First-principles data

Calculations on C18H24CdN10O6 (No. 2) with r²SCAN+rVV10 yield a hole effective mass along a direction 8° from [1−1−1] of 4.0 m_e, a hole effective mass along a direction 14° from [01−1] of 7.7 m_e and a mh at 13° to [100] of 11 m_e.
Calculations on Ba2Ti6O11N2 (No. 8) with r2SCAN yield a b-axis hole effective mass of 0.82 m_e and a hole effective mass along c of 29 m_e.
Calculations on VOF3 (vanadium trifluoride oxide) (No. 36) with r²SCAN+rVV10 yield a hole effective mass along c of 8.7 m_e, a b-axis hole effective mass of 17 m_e and a hole effective mass along a of 37 m_e.
Calculations on C6H8AgN3O2 (P21) with r²SCAN+rVV10 yield a hole effective mass along c of 2.1 m_e, a mh* (⊥ bc plane) of 3.3 m_e and a b-axis hole effective mass of 16 m_e.
Calculations on C9H14N2O2 (No. 4) with r²SCAN+rVV10 yield a b-axis hole effective mass of 2.9 m_e, a mh* (⊥ bc plane) of 6.9 m_e and a hole effective mass along c of 32 m_e.
Calculations on Bi2MgMnS4Br2 (No. 12) with r2SCAN yield a mh at 2° to [100] of 0.68 m_e, a b-axis hole effective mass of 0.76 m_e and an effective mass of holes at 2° to the ab-plane normal of 5.0 m_e.
Calculations on KNa2GdBr6 (No. 146) with r²SCAN+rVV10 yield a basal-plane hole effective mass of 5.6 m_e and a hole effective mass along c of 3.0 m_e.
With r²SCAN+rVV10, we obtain for Au2SiS3 (No. 36) a hole effective mass along c of 0.42 m_e, a hole effective mass along a of 0.67 m_e and a b-axis hole effective mass of 1.4 m_e.